Calculated properties

Calculations on RuTiAl (I4mm) (+6.75% shear strain between [110] and [001]) with PBEsol+DMFT yield a Sommerfeld constant of 15.666 mJ/(mol K²).
Calculations on SrAuAl4Ge2 (No. 166) with r²SCAN yield a ΔE_hull of 0.0 meV/atom, an atomisation energy per atom of 3.91 eV/atom, an electronic density of states at the Fermi level N(E_F) of 0.16 per eV per atom, an unrenormalised electronic heat capacity coefficient of 3.12 mJ/(mol K²), a mass per unit volume of 5.26 g/cm^3 and a formation enthalpy with spin-orbit coupling of -0.511 eV/atom.
With r²SCAN, we obtain for BaSr2Ca6 (No. 187) a ΔE_hull of 56 meV/atom, an atomisation energy per atom of 1.96 eV/atom, an electronic density of states at the Fermi level N(E_F) of 0.73 per eV per atom, an unrenormalised electronic heat capacity coefficient of 15.57 mJ/(mol K²) and a mass per unit volume of 2.09 g/cm^3.
With r²SCAN, we obtain for ScNi4In (No. 216) a ΔE_hull of 0.0 meV/atom, an atomisation energy per atom of 4.57 eV/atom, an electronic density of states at the Fermi level N(E_F) of 0.74 per eV per atom, an unrenormalised electronic heat capacity coefficient of 10.44 mJ/(mol K²) and a mass per unit volume of 8.21 g/cm^3.
With PBEsol+DMFT, we obtain for V2Te3 (No. 12) a Sommerfeld constant of 11.205 mJ/(mol K²).
With r2SCAN+rVV10, we obtain for CuSb2 (No. 164) a ΔE_hull of 109 meV/atom, an atomisation energy per atom of 3.13 eV/atom, an electronic density of states at the Fermi level N(E_F) of 0.43 per eV per atom, an unrenormalised electronic heat capacity coefficient of 3.06 mJ/(mol K²), a mass per unit volume of 7.56 g/cm^3 and a formation enthalpy with spin-orbit coupling of 0.110 eV/atom.
With r²SCAN, we obtain for Ba2Au4AlSn3 (No. 115) a ΔE_hull of 33 meV/atom, an atomisation energy per atom of 3.75 eV/atom, an electronic density of states at the Fermi level N(E_F) of 0.41 per eV per atom, an unrenormalised electronic heat capacity coefficient of 9.7 mJ/(mol K²), a mass per unit volume of 9.47 g/cm^3 and a formation enthalpy with spin-orbit coupling of -0.650 eV/atom.
With r²SCAN, we obtain for SrCa2Ga6 (No. 191) a ΔE_hull of 20 meV/atom, an atomisation energy per atom of 3.14 eV/atom, an electronic density of states at the Fermi level N(E_F) of 0.41 per eV per atom, an unrenormalised electronic heat capacity coefficient of 8.55 mJ/(mol K²) and a mass per unit volume of 4.53 g/cm^3.
With r2SCAN+rVV10, we obtain for La5PdTe2 (Pbam) a ΔE_hull of 56 meV/atom, an atomisation energy per atom of 4.91 eV/atom, an electronic density of states at the Fermi level N(E_F) of 1.20 per eV per atom, an unrenormalised electronic heat capacity coefficient of 22.64 mJ/(mol K²), a mass per unit volume of 7.05 g/cm^3 and a formation enthalpy with spin-orbit coupling of -1.078 eV/atom.
Calculations on Li4Mn2Ti3V3O16 (No. 1) with a learned potential, harmonic, on a structure that the potential relaxed and DFT didn't yield an edge ratio ν_high/ν_low of the lowest-lying vibrational band gap predicted by an ML potential (1 for a gapless spectrum) of 1, a ZPE (MLIP) of 74.8 meV/atom and a S_vib (298 K, MLIP) of 442 J/(mol K).
With PBEsol+DMFT, we obtain for NiZrGeAs (P4/nmm) (+2.25% shear strain between [110] and [001]) a Sommerfeld constant of 7.612 mJ/(mol K²).
Calculations on Zr2MoAu (No. 123) with PBEsol+DMFT yield a Sommerfeld constant of 8.052 mJ/(mol K²).
Calculations on RhBO3 (No. 182) with r2SCAN, quasi-harmonic to first order, at constant pressure, with the electrons' part, if any yield a heat capacity at constant pressure at 300 K (r2SCAN) of 75.0 J/(mol K).
Calculations on La6MgGa2 (No. 71) with r²SCAN yield a ΔE_hull of 47 meV/atom, an atomisation energy per atom of 3.76 eV/atom, an electronic density of states at the Fermi level N(E_F) of 1.10 per eV per atom, an unrenormalised electronic heat capacity coefficient of 23.31 mJ/(mol K²) and a mass per unit volume of 5.56 g/cm^3.
With r²SCAN, we obtain for CmAuAl4Ge2 (No. 166) a ΔE_hull of 0.0 meV/atom, an atomisation energy per atom of 4.15 eV/atom, an electronic density of states at the Fermi level N(E_F) of 0.18 per eV per atom, an unrenormalised electronic heat capacity coefficient of 0.52 ×10⁻⁴ k_B/K per atom, a mass per unit volume of 7.21 g/cm^3 and a total magnetic moment of 7.11 μB per formula unit.
With r²SCAN, we obtain for CrMnPt6 (No. 123) a ΔE_hull of 4 meV/atom, an atomisation energy per atom of 5.52 eV/atom, an electronic density of states at the Fermi level N(E_F) of 1.13 per eV per atom, an unrenormalised electronic heat capacity coefficient of 21.28 mJ/(mol K²), a mass per unit volume of 17.8 g/cm^3 and a formation enthalpy with spin-orbit coupling of -0.402 eV/atom.
With r²SCAN, we obtain for V6Ni7 (R-3m) a ΔE_hull of 45 meV/atom, an atomisation energy per atom of 4.83 eV/atom, an electronic density of states at the Fermi level N(E_F) of 0.96 per eV per atom, an unrenormalised electronic heat capacity coefficient of 29.5 mJ/(mol K²) and a mass per unit volume of 7.76 g/cm^3.
With r²SCAN, we obtain for Sc2Pt2In3Al (No. 8) a ΔE_hull of 40 meV/atom, an atomisation energy per atom of 4.61 eV/atom, an electronic density of states at the Fermi level N(E_F) of 0.39 per eV per atom, an unrenormalised electronic heat capacity coefficient of 7.28 mJ/(mol K²), a mass per unit volume of 8.95 g/cm^3 and a formation enthalpy with spin-orbit coupling of -0.827 eV/atom.
Calculations on Ta2NbSb (P42/mmc) with r²SCAN yield a ΔE_hull of 1 meV/atom, an atomisation energy per atom of 6.45 eV/atom, an electronic density of states at the Fermi level N(E_F) of 0.31 per eV per atom, an unrenormalised electronic heat capacity coefficient of 2.92 mJ/(mol K²), a mass per unit volume of 13.06 g/cm^3 and a formation enthalpy with spin-orbit coupling of -0.233 eV/atom.
With r²SCAN, we obtain for MoRhIr2 (No. 38) a ΔE_hull of 0.0 meV/atom, an atomisation energy per atom of 6.67 eV/atom, an electronic density of states at the Fermi level N(E_F) of 0.63 per eV per atom, an unrenormalised electronic heat capacity coefficient of 5.92 mJ/(mol K²), a mass per unit volume of 16.99 g/cm^3 and a formation enthalpy with spin-orbit coupling of -0.335 eV/atom.
Calculations on La3ScMg4 (No. 123) with r²SCAN yield a ΔE_hull of 36 meV/atom, an atomisation energy per atom of 2.92 eV/atom, an electronic density of states at the Fermi level N(E_F) of 0.84 per eV per atom, an unrenormalised electronic heat capacity coefficient of 15.92 mJ/(mol K²) and a mass per unit volume of 3.95 g/cm^3.
Calculations on amorphous In12As38Te50 with r2SCAN+rVV10 (remark: a learned potential made the glass) yield a S_vib at T = 300 K of 5.54 k_B per atom and a phonon zero-point energy of 21.1 meV/atom.
With PET-OMAD-S (machine-learned potential), we obtain for half-Heusler LaPdBi a lowest optical-branch frequency at the BZ center (negative for an imaginary mode) of 103.3 cm⁻¹, a direction-averaged CLTE at 300 K of 13.48 ×10⁻⁶ K⁻¹, a Grüneisen coefficient at a temperature of 300 K of 1.826, an isobaric heat capacity C_p at T = 300 K of 75.12 J/(mol K) and an entropy at 298.15 K of 139.80 J/(mol K).
Calculations on Na2AlNiO4 (No. 10) (at 4 GPa) with PBEsol+DMFT (remark: not the ground state) yield a Sommerfeld constant of 43.440 mJ/(mol K²).
With r²SCAN, we obtain for YNiCuGa2 (No. 119) a ΔE_hull of 51 meV/atom, an atomisation energy per atom of 4.18 eV/atom, an electronic density of states at the Fermi level N(E_F) of 0.60 per eV per atom, an unrenormalised electronic heat capacity coefficient of 7.05 mJ/(mol K²) and a mass per unit volume of 7.04 g/cm^3.
With r2SCAN+U, we obtain for NiSb2O4 (P42/mbc) an isochoric molar heat capacity at 50 K of 30.8 J/(mol K), an isochoric molar heat capacity at 100 K of 67.2 J/(mol K), an isochoric molar heat capacity at 200 K of 114.1 J/(mol K), an isochoric molar heat capacity at 298 K of 138.6 J/(mol K), an isochoric molar heat capacity at 600 K of 163.8 J/(mol K) and an isochoric molar heat capacity at 1000 K of 170.1 J/(mol K).
Calculations on InGa2AlO6 (No. 33) with r2SCAN, harmonic yield an upper edge divided by lower edge of the lowest-frequency gap in the r2SCAN phonon spectrum (set to 1 without a gap) of 1, a zero-point vibrational energy (ZPVE) from the r2SCAN meta-GGA of 73.8 meV/atom and a S_vib(298 K, r2SCAN) of 172 J/(mol K).
With PBEsol+DMFT, we obtain for YRhPtZn (F-43m) a Sommerfeld constant of 6.584 mJ/(mol K²).
With r²SCAN, we obtain for MoNi6Sb (Pmm2) a ΔE_hull of 58 meV/atom, an atomisation energy per atom of 4.54 eV/atom, an electronic density of states at the Fermi level N(E_F) of 0.74 per eV per atom, an unrenormalised electronic heat capacity coefficient of 13.84 mJ/(mol K²), a mass per unit volume of 9.85 g/cm^3 and a formation enthalpy with spin-orbit coupling of -0.031 eV/atom.
With r²SCAN, we obtain for Sc2NiAs2 (No. 194) a ΔE_hull of 34 meV/atom, an atomisation energy per atom of 4.95 eV/atom, an electronic density of states at the Fermi level N(E_F) of 0.25 per eV per atom, an unrenormalised electronic heat capacity coefficient of 2.90 mJ/(mol K²) and a mass per unit volume of 5.58 g/cm^3.
With r²SCAN, we obtain for Ba6InSi2 (No. 71) a ΔE_hull of 46 meV/atom, an atomisation energy per atom of 3.06 eV/atom, an electronic density of states at the Fermi level N(E_F) of 0.21 per eV per atom, an unrenormalised electronic heat capacity coefficient of 4.41 mJ/(mol K²) and a mass per unit volume of 4.30 g/cm^3.
With r²SCAN, we obtain for Cu2AuGa (I-4m2) a ΔE_hull of 22 meV/atom, an atomisation energy per atom of 3.61 eV/atom, an electronic density of states at the Fermi level N(E_F) of 0.30 per eV per atom, an unrenormalised electronic heat capacity coefficient of 2.88 mJ/(mol K²), a mass per unit volume of 11.84 g/cm^3 and a formation enthalpy with spin-orbit coupling of -0.114 eV/atom.